Simulation summary

| crystal | space group | theory | theoretical minimum vertical gap between the valence and conduction bands [eV] |
|---|---|---|---|
| LaYMo₂O₈ | I4̄ | r2SCAN+U | 1.28 |
| ZnAl₃GeN₅ | P2₁ | r2SCAN | 2.96 |